Computed values

* NZP-type CaZr4(PO4)6: r²SCAN average phonon frequency of the Ca atoms 167 cm⁻¹, average phonon frequency of the Zr atoms 235 cm⁻¹, average phonon frequency of the P atoms 655 cm⁻¹, average phonon frequency of the O atoms 500 cm⁻¹
* Ba3MgTaNbO9 (space group #156): r²SCAN average phonon frequency of the Ba atoms 110 cm⁻¹, average phonon frequency of the Mg atoms 304 cm⁻¹, average phonon frequency of the Ta atoms 181 cm⁻¹, average phonon frequency of the Nb atoms 257 cm⁻¹, average phonon frequency of the O atoms 399 cm⁻¹
* BaNiP2O7 (space group #2): r2SCAN+U average phonon frequency of the Ba atoms 99 cm⁻¹, average phonon frequency of the Ni atoms 216 cm⁻¹, average phonon frequency of the P atoms 639 cm⁻¹, average phonon frequency of the O atoms 515 cm⁻¹
* SrHfGe2O7 (space group #5): r²SCAN average phonon frequency of the Sr atoms 142 cm⁻¹, average phonon frequency of the Hf atoms 161 cm⁻¹, average phonon frequency of the Ge atoms 306 cm⁻¹, average phonon frequency of the O atoms 459 cm⁻¹
* Ca2CoTiO6 (space group P21/c): r2SCAN+U average phonon frequency of the Ca atoms 210 cm⁻¹, average phonon frequency of the Co atoms 343 cm⁻¹, average phonon frequency of the Ti atoms 282 cm⁻¹, average phonon frequency of the O atoms 414 cm⁻¹
* BaPd(PO4)2 (space group C2/m): r²SCAN average phonon frequency of the Ba atoms 88 cm⁻¹, average phonon frequency of the Pd atoms 270 cm⁻¹, average phonon frequency of the P atoms 619 cm⁻¹, average phonon frequency of the O atoms 508 cm⁻¹
* ZnMnIrO6 (space group #163): r2SCAN+U average phonon frequency of the Zn atoms 148 cm⁻¹, average phonon frequency of the Mn atoms 325 cm⁻¹, average phonon frequency of the Ir atoms 200 cm⁻¹, average phonon frequency of the O atoms 477 cm⁻¹
* CuGaTeS (space group #9): r²SCAN average phonon frequency of the Cu atoms 120 cm⁻¹, average phonon frequency of the Ga atoms 168 cm⁻¹, average phonon frequency of the Te atoms 123 cm⁻¹, average phonon frequency of the S atoms 267 cm⁻¹
* BaPr2ZnO5 (space group I4/mcm): r²SCAN average phonon frequency of the Ba atoms 97 cm⁻¹, average phonon frequency of the Pr atoms 146 cm⁻¹, average phonon frequency of the Zn atoms 204 cm⁻¹, average phonon frequency of the O atoms 345 cm⁻¹
* Sr2PtSnO6 (space group #14): r²SCAN average phonon frequency of the Sr atoms 142 cm⁻¹, average phonon frequency of the Pt atoms 194 cm⁻¹, average phonon frequency of the Sn atoms 215 cm⁻¹, average phonon frequency of the O atoms 405 cm⁻¹
* MnVP2O7 (space group C2): r2SCAN+U average phonon frequency of the Mn atoms 172 cm⁻¹, average phonon frequency of the V atoms 248 cm⁻¹, average phonon frequency of the P atoms 645 cm⁻¹, average phonon frequency of the O atoms 519 cm⁻¹
* AgHg2BSe4 (space group #82): r2SCAN+rVV10 average phonon frequency ⟨ω⟩ 167 cm⁻¹, equivalent Debye temperature for the first phonon frequency moment 319 K, width of the largest phonon bandgap 272 cm⁻¹, ZPE 31.0 meV atom⁻¹, specific heat at constant volume at 298 K 0.220 J/(g K)
* Pb2UTeO8 (space group #14): r²SCAN average phonon frequency of the Pb atoms 75 cm⁻¹, average phonon frequency of the U atoms 158 cm⁻¹, average phonon frequency of the Te atoms 249 cm⁻¹, average phonon frequency of the O atoms 398 cm⁻¹
* Ag4TeS5 (space group #87): r²SCAN average phonon frequency of the Ag atoms 87 cm⁻¹, average phonon frequency of the Te atoms 123 cm⁻¹, average phonon frequency of the S atoms 173 cm⁻¹
* KReF8 (space group #129): r²SCAN average phonon frequency of the K atoms 92 cm⁻¹, average phonon frequency of the Re atoms 217 cm⁻¹, average phonon frequency of the F atoms 360 cm⁻¹
* Au7P10I (space group #162): r²SCAN average phonon frequency of the Au atoms 76 cm⁻¹, average phonon frequency of the P atoms 344 cm⁻¹, average phonon frequency of the I atoms 60 cm⁻¹
* AgScZrSe4 (space group #74): r2SCAN+rVV10 average phonon frequency of the Ag atoms 90 cm⁻¹, average phonon frequency of the Sc atoms 195 cm⁻¹, average phonon frequency of the Zr atoms 140 cm⁻¹, average phonon frequency of the Se atoms 147 cm⁻¹
* InAlS3 (space group Cmc21): r2SCAN+rVV10 average phonon frequency of the In atoms 118 cm⁻¹, average phonon frequency of the Al atoms 322 cm⁻¹, average phonon frequency of the S atoms 251 cm⁻¹
* α-Rh2As: r²SCAN average phonon frequency of the Rh atoms 170 cm⁻¹, average phonon frequency of the As atoms 210 cm⁻¹
* Zr2Ga3 (space group #43): r²SCAN average phonon frequency of the Zr atoms 163 cm⁻¹, average phonon frequency of the Ga atoms 161 cm⁻¹
* Cr2ZrS4 (space group #12): r²SCAN average phonon frequency of the Cr atoms 204 cm⁻¹, average phonon frequency of the Zr atoms 152 cm⁻¹, average phonon frequency of the S atoms 248 cm⁻¹
* Co5FeS8 (space group F-43m): r²SCAN average phonon frequency of the Co atoms 238 cm⁻¹, average phonon frequency of the Fe atoms 197 cm⁻¹, average phonon frequency of the S atoms 297 cm⁻¹
* Ca2TiNbO6 (space group #11): r2SCAN+U average phonon frequency of the Ca atoms 205 cm⁻¹, average phonon frequency of the Ti atoms 288 cm⁻¹, average phonon frequency of the Nb atoms 255 cm⁻¹, average phonon frequency of the O atoms 406 cm⁻¹
* Mg4As2O (space group I4/mmm): r²SCAN average phonon frequency of the Mg atoms 234 cm⁻¹, average phonon frequency of the As atoms 150 cm⁻¹, average phonon frequency of the O atoms 375 cm⁻¹
* ZnSiTeO6 (space group #163): r²SCAN average phonon frequency of the Zn atoms 143 cm⁻¹, average phonon frequency of the Si atoms 498 cm⁻¹, average phonon frequency of the Te atoms 267 cm⁻¹, average phonon frequency of the O atoms 524 cm⁻¹
* CuAsTeO6 (space group #163): r²SCAN average phonon frequency of the Cu atoms 82 cm⁻¹, average phonon frequency of the As atoms 293 cm⁻¹, average phonon frequency of the Te atoms 237 cm⁻¹, average phonon frequency of the O atoms 454 cm⁻¹
* RaPH (space group #160): r2SCAN+rVV10 average phonon frequency of the Ra atoms 61 cm⁻¹, average phonon frequency of the P atoms 177 cm⁻¹, average phonon frequency of the H atoms 1042 cm⁻¹
* KCo(HCO2)3 (space group #15): r2SCAN+U average phonon frequency of the K atoms 129 cm⁻¹, average phonon frequency of the Co atoms 197 cm⁻¹, average phonon frequency of the H atoms 1600 cm⁻¹, average phonon frequency of the C atoms 910 cm⁻¹, average phonon frequency of the O atoms 472 cm⁻¹
* Mg2RuO4 (space group #91): r²SCAN average phonon frequency of the Mg atoms 341 cm⁻¹, average phonon frequency of the Ru atoms 253 cm⁻¹, average phonon frequency of the O atoms 460 cm⁻¹
* Co6GaAl5 (space group #65): r²SCAN average phonon frequency of the Co atoms 227 cm⁻¹, average phonon frequency of the Ga atoms 202 cm⁻¹, average phonon frequency of the Al atoms 331 cm⁻¹
* MgNbOsAl (space group #216): r²SCAN average phonon frequency of the Mg atoms 302 cm⁻¹, average phonon frequency of the Nb atoms 208 cm⁻¹, average phonon frequency of the Os atoms 131 cm⁻¹, average phonon frequency of the Al atoms 292 cm⁻¹
* Rb2Al2Sb3 (space group #12): r2SCAN+rVV10 average phonon frequency of the Rb atoms 73 cm⁻¹, average phonon frequency of the Al atoms 234 cm⁻¹, average phonon frequency of the Sb atoms 99 cm⁻¹